First-principles data

Task: estimate the phonons alone in r2SCAN, at 300 K result for Ca2Pd2Ge (space group C2/c).
Answer: electron mean free path λ (300 K) 3.95 nm and resistivity due to phonon scattering at room temperature, calculated with the r2SCAN functional and any correction for spin-orbit interaction 54.55 micro-ohm cm